Computed values

According to r²SCAN, orthorhombic Ag₂CuHF₆ [Pmn2₁, no. 31] has a site moments (Ag) of -0.28 μB and a site moments (Cu) of 0.66 μB.
According to r²SCAN, cubic TiVWMn [F4̄3m, no. 216] has a site moments (Ti) of -0.10 μB, a site moments (V) of 1.19 μB, a site moments (W) of -0.35 μB and a site moments (Mn) of 1.01 μB.
According to r²SCAN, rhombohedral La₂FeRu₃ [R3̄m, no. 166] has a site moments (La) of -0.12 μB, a site moments (Fe) of 2.89 μB and a site moments (Ru) of 0.55 μB.
According to r2SCAN+U, Ce2UO6 [P-3m1] has a site moments (Ce) of 0.50 μB and a site moments (U) of 0.89 μB.